Simulation summary

barium selenide (BaSe₂) (I4/mmm, No. 139) | r²SCAN+D3(BJ) | computed band gap 1.31 eV
antipolar orthorhombic HfO₂, Nb_Hf center | HSE06 | zero phonon line (hole capture at charge 0) 3.66 eV | relaxation energy (hole capture at charge 0) 0.93 eV | mean phonon energy (hole capture at charge 0) 75 meV | lower bound on the Huang Rhys factor (hole capture at charge 0) 12.4 | classical barrier to nonradiative capture (hole capture at charge 0) 2.02 eV | emission peak if radiative (hole capture at charge 0) 2.73 eV
silver magnesium mercury fluoride (AgMgHg₂F₈) (P-1, No. 2) | HSE06 | computed least direct gap 2.96 eV | computed band gap with spin-orbit coupling 2.90 eV
rhodium nickel silicide (RhNiSi₄) (R-3m, No. 166) | PBEsol (remark: without LO-TO splitting) | highest zone-center phonon frequency 378 cm-1
RbGaSe₂O₈ (C2/m, No. 12) | r²SCAN | mean electron effective mass 0.58 m_e
TaTe₄I (P-1, No. 2) | HSE06 | computed layer band gap 0.91 eV
HfTi3Si4 (Pmmm), -3% uniaxial strain along [100] | LDA | density of states within about 0.2 eV of the Fermi level 0.592 states/eV per atom
LiO(11-20) (P6₃/mmc)/Si(110) (Fd-3m) interface | r²SCAN+rVV10 | work of separation 5.38 J/m² | shortest distance across 1.64 Å | interface dipole -2.75 eV
calcite (CaCO₃) | r²SCAN | percent change of axes for 1 percent of volume (a) 0.18 | percent change of axes for 1 percent of volume (c) 0.64
P6/mmm YSi2(11-20) on R-3m MoB2(01-12) | r²SCAN+rVV10 | work of separation 3.00 J/m² | shortest distance across 2.13 Å | contact potential -0.42 eV
strontium scandium aluminum oxide (Sr₂ScAlO₅) (Ima2, No. 46), temperature: 300 K | r²SCAN | frequency below which heat is carried (50%) 69 cm-1 | frequency below which heat is carried (90%) 401 cm-1
bismuth magnesium oxide (BiMg₂O₄) (C2/m, No. 12) | r²SCAN | elastic constant (C46) 24.3 GPa
calcium oxide (CaO₂) (Pna2₁, No. 33), n-type carriers | HSE06 + spin-orbit coupling | Seebeck coefficient at 900 K (doping 1e+18 per cm³) -853 μV/K | Seebeck coefficient at 900 K (doping 1e+19 per cm³) -655 μV/K | Seebeck coefficient at 900 K (doping 1e+20 per cm³) -456 μV/K | Seebeck coefficient at 900 K (doping 1e+21 per cm³) -259 μV/K
intermetallic Mg₃CuGa₁₂ (P4/mmm, No. 123) | r²SCAN | states at the Fermi level 0.35 per eV per atom
PdCuSbS₃ (P2₁2₁2₁, No. 19), Te_Sb center | HSE06 | transition level above valence band (+1/0) 0.95 eV | transition level below conduction band (+1/0) 0.39 eV | transition level above valence band (0/-1) 0.95 eV | transition level below conduction band (0/-1) 0.39 eV
lanthanum cobalt germanide (La₂CoGe₃) (P6/mmm, No. 191) | r²SCAN | elastic constant (C11) 185 GPa | elastic constant (C12) 51.1 GPa | elastic constant (C13) 38.0 GPa | elastic constant (C33) 132 GPa | elastic constant (C44) 54.6 GPa